First-principles data

Q: What does r2SCAN give for FePt<sub>9</sub>Zn<sub>2</sub> [P4/mmm]?
A: The log moment slope with log volume is 0.65 and the hydrostatic bulk modulus is 240 GPa.

Q: What does r2SCAN give for GaGeMn<sub>2</sub>Rh<sub>4</sub> [R-3m]?
A: The reflectance (450 nm) is 46 %, the reflectance (550 nm) is 48 %, the reflectance (633 nm) is 51 % and the reflectance (650 nm) is 51 %.

Task: estimate the PBE0 result for the N<sub>O</sub>-Ge<sub>Zr</sub> complex in monoclinic O<sub>2</sub>Zr (remark: the host may rearrange around N_O(+3)).
Answer: binding energy (positive if they attract) (Ge_Zr(0) + N_O(+3) → Ge_Zr–N_O(+3)) 2.26 eV

Task: estimate the r2SCAN result for C<sub>2</sub>N<sub>4</sub>Si [Pn-3m] (+3% biaxial strain parallel to (001), zero out-of-plane strain).
Answer: electron effective mass 1.15 electron masses

Q: What does PBEsol give for Cu<sub>3</sub>Nb<sub>2</sub>O<sub>8</sub> [P-1] (remark: not the ground state)?
A: The bulk modulus is 111 GPa.

Q: What does PBEsol give for Se<sub>4</sub>TeZn<sub>5</sub> [Immm]?
A: The density of states within about 0.2 eV of the Fermi level is 0.251 states/eV per atom.

Task: estimate the HSE06 result for the O<sub>i</sub>-C<sub>Ge</sub> complex in Ge.
Answer: binding energy (positive if they attract) (C_Ge(0) + O_i(0) → C_Ge–O_i(0)) 0.51 eV

Task: estimate the r2SCAN+rVV10 result for monolayer MoSe2 on Cu(110).
Answer: unrelaxed work of separation 0.993 J/m², spacing 2.29 Å and work function of the contact 4.47 eV

Task: estimate the r2SCAN+rVV10 with HSE06 band edges result for the point defect C<sub>P</sub> in BiPSr<sub>2</sub>Zn [P2<sub>1</sub>/m].
Answer: unpaired electrons (charge 0) 1 and unpaired electrons (charge -1) 0.00

Q: What does r2SCAN give for Co<sub>5</sub>Pt<sub>7</sub> [Cm]?
A: The formation energy is -0.10 eV per atom.

Q: What does HSE06 give for the point defect S<sub>i</sub> in BaS<sub>4</sub>Tb<sub>2</sub> [Pnma] (remark: 4f levels left out)?
A: The transition level above valence band (+2/0) is 0.30 eV, the transition level below conduction band (+2/0) is 2.28 eV, the transition level above valence band (0/-2) is 2.15 eV and the transition level below conduction band (0/-2) is 0.42 eV.

Q: What does SOGGA11 give for AgFeI<sub>4</sub> [C2]?
A: The calculated band gap is 0.60 eV.

Q: What does r2SCAN and r2SCAN+rVV10 give for F<sub>2</sub>NP [Cmc2<sub>1</sub>]?
A: The highest polar longitudinal frequency is 1482 cm-1.

Q: What does r2SCAN+rVV10 give for PtRuSb<sub>6</sub> [C2/m]?
A: The formation energy is -0.34 eV per atom.

Q: What does PBEsol give for CrNb<sub>2</sub>Ru [Fm-3m]?
A: The formation energy is -0.15 eV per atom.

Q: What does r2SCAN give for Ni3Pd3Ge2Si [P-62m]?
A: The shear modulus is 61.9 GPa, the Young's modulus is 167 GPa, the Poisson ratio is 0.35, the density is 9.45 g/cm³, the hydrostatic bulk modulus is 186 GPa and the universal anisotropy index is 0.89.

Task: estimate the r2SCAN result for FeLa<sub>2</sub>N<sub>3</sub> [Immm].
Answer: Neel temperature 162 K, mean field temperature 545 K, Curie Weiss temperature -436 K, magnon bandwidth 105 meV and fastest magnon speed 57 km/s

Q: What does r2SCAN+rVV10 with HSE06 band edges give for a Sb(0001)/AlF<sub>3</sub>(11−20) (rhombohedral trifluoride structure) stack?
A: The electron barrier is 1.93 eV.

Task: estimate the r2SCAN result for IrMoRh<sub>2</sub> [Ama2].
Answer: absorption of a small sphere in water (400 to 700 nm) 5.4 μm²/μm³ and absorption of a small sphere in water (700 to 1350 nm) 2.6 μm²/μm³

Task: estimate the r2SCAN result for MgPrSn [Pnma].
Answer: bulk modulus 57 GPa

Task: estimate the PET-OMAD-S (machine-learned potential) result for As<sub>2</sub>NbTa [Imm2].
Answer: formation energy -0.67 eV per atom

Q: What does r2SCAN+rVV10 give for Pca21 PtGeSe(010) on P63/mmc SrCuAs(10-10)?
A: The work of separation is 1.05 J/m², the shortest distance across is 2.37 Å and the interface dipole is 1.45 eV.

Task: estimate the r2SCAN result for RhPt5Sn2 [Pbam].
Answer: formation energy -0.39 eV per atom

Task: estimate the r2SCAN and HSE06 result for Mn<sub>4</sub>N<sub>12</sub>OP<sub>6</sub> [I-43m] (remark: signs depend on the cell's orientation).
Answer: piezoelectric stress coefficient (e14) 0.16 C/m²